| Compound | Symmetry | Case | Functional | Remark | Result |
|---|---|---|---|---|---|
| Ti₃C₂N | P4/nmm | - | DFT-r2SCAN | - | formation energy -1.3 eV per atom |
| Cu2Ga | Pnma | - | DFT-r2SCAN | - | colour CIELAB (L*) 86; colour CIELAB (a*) 0.00; colour CIELAB (b*) 7; colour CIELAB (C*) 7 |
| BaAg₈Zn₄ | I4/mmm | - | DFT-r2SCAN | - | formation energy -0.1 eV per atom |
| Cu₂NiF₆ | C2/c | - | r²SCAN+U | - | volume 12 Å³ per atom |
| MgHgTe₂ | P-4m2 | n-type conduction | HSE06+SOC | - | highest power factor over relaxation time (with a coefficient of at least 100 microvolt per K, 300 K) 1.3 ×10¹⁰ W/(m K² s); highest power factor over relaxation time (with a coefficient of at least 100 microvolt per K, 600 K) 3.6 ×10¹⁰ W/(m K² s); highest power factor over relaxation time (with a coefficient of at least 100 microvolt per K, 900 K) 17 ×10¹⁰ W/(m K² s) |
| NaAg₂InCl₆ | R3 | under biaxial strain of -4.5% in the (0001) plane, other dimensions fixed | DFT-PBEsol | - | lowest optical phonon at the zone centre (negative if imaginary) 39.89 cm⁻¹; mean electronic relative permittivity 4.022; long-wavelength refractive index (mean over directions) 2.006 |
| film of LaZn(100) on CuBr(100) | - | - | r²SCAN+rVV10 | this method failed a lab check: work of separation | work of separation 2.00 J/m² |
| C₁₀H₈AgN₃O₂ | P2/c | n-type conduction | r²SCAN+SOC | The undoped crystal's own electrons and holes change the coefficient by 10 μV/K or more up to 10¹⁹ per cm³ at 900 K, and the second set's often at heavier doping and lower temperature too. Those values hang on the gap, and on giving electrons and holes the same relaxation time. r2SCAN usually makes a gap too narrow. HSE06 gives these bands a gap of 2.16 eV | Seebeck coefficient at 600 K (doping 1e+18 per cm³) -738 μV/K; Seebeck coefficient at 600 K (doping 1e+19 per cm³) -542 μV/K; Seebeck coefficient at 600 K (doping 1e+20 per cm³) -344 μV/K; Seebeck coefficient at 600 K (doping 1e+21 per cm³) -151 μV/K |
| NiAl | P6₃/mmc | - | DFT (LDA) | - | lowest optical phonon at the zone centre (negative if imaginary) 219.9 cm⁻¹ |
| Y₆GeSe₅ | C2/m | - | DFT-r2SCAN | - | elastic constant (C46) 24.0 GPa |
| Sr2Au4AlSn3 | P-4m2 | - | DFT-r2SCAN | - | field gradient Vzz (Sr) 1.70 ×10²¹ V/m²; field gradient's asymmetry (Sr) 0.64; quadrupole coupling size (Sr) 12.5 MHz; highest NQR line (Sr) 2.02 MHz; field gradient Vzz (Al) -1.33 ×10²¹ V/m²; field gradient's asymmetry (Al) 0.00 |
| La₂Pd₂O₅ | P4₂/m | - | DFT-r2SCAN | - | bulk modulus 144 GPa |
| ZrSb | P6₃/mmc | - | r²SCAN+rVV10 | - | mean Bader basin volume (Zr) 16.2 Å³; mean Bader basin volume (Sb) 33.3 Å³ |
| MgZr₂O₅ | Cmcm | - | r²SCAN shifted to the HSE06 gap | - | refractive index at long wavelengths 1.89; electronic permittivity 3.56; refractive index at 589 nm 1.92; birefringence at long wavelengths 0.062; birefringence at 589 nm 0.066; Abbe number 43 |
| BaCuPu₂N₄ | Cmcm | - | DFT-r2SCAN | - | site moments (Cu) -0.17 μB; site moments (Pu) 3.43 μB |
| Mn₃Al₁₈C₁₁(100) | P2/c | - | DFT-r2SCAN | - | surface energy 1.2 J/m² |